First-principles data

compound & space group & functional & calculated energy gap E$_g$ in the insulating spin channel [eV] \\
\hline
La$_3$Fe$_2$O$_{10}$ & #12 & DFT-r2SCAN & 2.00 \\
Fr$_2$BaZn$_3$F$_{12}$ & #166 & DFT-r2SCAN & 6.52 \\
CsNa$_2$Cu$_2$Cl$_6$ & #2 & r2SCAN+rVV10 & 4.09 \\
Na$_4$Pu$_3$HfTe$_8$ & #166 & r2SCAN+rVV10 & 1.66 \\
Co$_2$PS$_3$ & #4 & DFT-r2SCAN & 1.61 \\